Task: estimate the DFT (r2SCAN) result for orthorhombic TiPdSb in Pnma.
Answer: mean Ti Bader volume 12.1 Å^3, mean Pd Bader volume 19.0 Å^3 and mean Sb Bader volume 24.0 Å^3

Task: estimate the DFT (r2SCAN) result for trigonal LiInSiF6 in P312.
Answer: mean Li Bader volume 2.9 Å^3, mean In Bader volume 31.9 Å^3, mean Si Bader volume 2.3 Å^3 and mean F Bader volume 14.9 Å^3

Q: What does DFT (r2SCAN) give for CaPdIn in P-62m?
A: The mean Ca Bader volume is 14.0 Å^3, the mean Pd Bader volume is 27.9 Å^3 and the mean In Bader volume is 25.6 Å^3.

Q: What does DFT (r2SCAN) give for orthorhombic V2WCr2 in Cmcm?
A: The mean V Bader volume is 11.1 Å^3, the mean W Bader volume is 18.3 Å^3 and the mean Cr Bader volume is 12.6 Å^3.

Q: What does DFT (r2SCAN) give for tetragonal Ti4PdCu in P4/mmm?
A: The mean Ti Bader volume is 13.0 Å^3, the mean Pd Bader volume is 20.8 Å^3 and the mean Cu Bader volume is 18.0 Å^3.

Q: What does r²SCAN+U give for triclinic LaNp4O12 in P-1?
A: The mean La Bader volume is 17.5 Å^3, the mean Np Bader volume is 15.9 Å^3 and the mean O Bader volume is 16.5 Å^3.

Q: What does r²SCAN+rVV10 give for monoclinic NH4Zn(HPO4)(H2PO4) in P21/c?
A: The mean N Bader volume is 14.8 Å^3, the mean H Bader volume is 2.0 Å^3, the mean Zn Bader volume is 10.9 Å^3, the mean P Bader volume is 2.8 Å^3 and the mean O Bader volume is 16.9 Å^3.

Q: What does DFT (r2SCAN) give for hexagonal Rh2(SeO3)3 in P63/m?
A: The mean Rh Bader volume is 12.2 Å^3, the mean Se Bader volume is 17.0 Å^3 and the mean O Bader volume is 13.5 Å^3.